| Formula | Space group | System | Method | Remark | Result |
|---|---|---|---|---|---|
| monoclinic hafnium oxide | P2$_{1}$/c | F-N pair (F$_\text{O}$–N$_\text{O}$) | r²SCAN | F_O–N_O(+6) may not be converged; N_O(+5) may not be converged | complex binding energy (F$_\text{O}^{•}$ + N$_\text{O}^{•••••}$ -> (F$_\text{O}$–N$_\text{O}$)$^{••••••}$, energy cost of separating the pair) -0.92 eV |
| α-quartz silica | - | N-F pair (N$_\text{O}$–F$_\text{i}$) | HSE06 | N_O–F_i can rearrange into a lower defect; F_i can rearrange into a lower defect | complex binding energy (N$_\text{O}^{•}$ + F$_\text{i}^{×}$ -> (N$_\text{O}$–F$_\text{i}$)$^{•}$, energy cost of separating the pair) 3.07 eV; complex binding energy (N$_\text{O}^{×}$ + F$_\text{i}^{×}$ -> (N$_\text{O}$–F$_\text{i}$)$^{×}$, energy cost of separating the pair) 2.70 eV; complex binding energy (N$_\text{O}^{×}$ + F$_\text{i}$′ -> (N$_\text{O}$–F$_\text{i}$)′, energy cost of separating the pair) 0.23 eV; complex binding energy (N$_\text{O}$′ + F$_\text{i}$′ -> (N$_\text{O}$–F$_\text{i}$)′′, energy cost of separating the pair) -1.10 eV |
| wurtzite GaN | P63mc | F on N's site next to P on N's site | HSE06 | - | complex binding energy (F$_\text{N}^{••}$ + P$_\text{N}^{×}$ -> (F$_\text{N}$–P$_\text{N}$)$^{••}$, energy cost of separating the pair) 0.09 eV; complex binding energy (F$_\text{N}^{×}$ + P$_\text{N}^{×}$ -> (F$_\text{N}$–P$_\text{N}$)$^{×}$, energy cost of separating the pair) 0.92 eV |
| HfZrO4 | Pc | Sc on Hf's site next to W on Hf's site, an ordered alloy | r²SCAN | some electrons of Sc_Hf–W_Hf(-4) may be the host's own; some electrons of W_Hf(-3) may be the host's own | complex binding energy (Sc$_\text{Hf}$′ + W$_\text{Hf}$′′′ -> (Sc$_\text{Hf}$–W$_\text{Hf}$)′′′′, energy cost of separating the pair) -0.27 eV |
| α-alumina | - | C-Ga pair (C$_\text{Al}$–Ga$_\text{Al}$) | r²SCAN | C_Al–Ga_Al(-5) can rearrange into a lower defect; C_Al–Ga_Al(-5) has rearranged away from the named sites; the host may rearrange around C_Al–Ga_Al(-5); some electrons of C_Al–Ga_Al(-5) may be the host's own; C_Al–Ga_Al(-5) may not be converged; the host may rearrange around C_Al(-3); some electrons of Ga_Al(-2) may be the host's own | complex binding energy (C$_\text{Al}$′′′ + Ga$_\text{Al}$′′ -> (C$_\text{Al}$–Ga$_\text{Al}$)′′′′′, energy cost of separating the pair) 1.48 eV |
| 4H-silicon carbide | P6$_{3}$mc | P-O pair (P$_\text{C}$–O$_\text{i}$) | HSE06 | P_C–O_i(+1) is lower with its parts further apart | complex binding energy (P$_\text{C}^{•}$ + O$_\text{i}^{×}$ -> (P$_\text{C}$–O$_\text{i}$)$^{•}$, energy cost of separating the pair) -0.14 eV |
| beta-gallium oxide | - | Ti-H pair (Ti$_\text{Ga}$–H$_\text{i}$) | r²SCAN | - | complex binding energy (Ti$_\text{Ga}^{•}$ + H$_\text{i}^{•}$ -> (Ti$_\text{Ga}$–H$_\text{i}$)$^{••}$, energy cost of separating the pair) -0.37 eV; complex binding energy (Ti$_\text{Ga}^{×}$ + H$_\text{i}^{•}$ -> (Ti$_\text{Ga}$–H$_\text{i}$)$^{•}$, energy cost of separating the pair) 0.02 eV |
| GaAs (gallium arsenide) | - | B-Sn pair (B$_\text{Ga}$–Sn$_\text{Ga}$) | HSE06 | - | complex binding energy (B$_\text{Ga}^{×}$ + Sn$_\text{Ga}^{•}$ -> (B$_\text{Ga}$–Sn$_\text{Ga}$)$^{•}$, energy cost of separating the pair) 0.03 eV |
| Si (silicon) | - | Zn-Ni pair (Zn$_\text{Si}$–Ni$_\text{i}$) | HSE06 | - | complex binding energy (Zn$_\text{Si}^{×}$ + Ni$_\text{i}^{×}$ -> (Zn$_\text{Si}$–Ni$_\text{i}$)$^{×}$, energy cost of separating the pair) 1.11 eV; complex binding energy (Zn$_\text{Si}$′ + Ni$_\text{i}^{×}$ -> (Zn$_\text{Si}$–Ni$_\text{i}$)′, energy cost of separating the pair) 0.80 eV |
| hexagonal La2O3 | P-3m1 | Ge on La's site next to N on O's site | HSE06 | the host may rearrange around Ge_La–N_O(-2) | complex binding energy (Ge$_\text{La}$′ + N$_\text{O}$′ -> (Ge$_\text{La}$–N$_\text{O}$)′′, energy cost of separating the pair) 0.52 eV |
| monoclinic ZrO2 | P21/c | C on O's site next to Sc on Zr's site | HSE06 | - | complex binding energy (E$_{F}$ at the CBM, energy cost of separating the pair) -0.67 eV; complex binding energy (neutral defects, energy cost of separating the pair) 2.80 eV |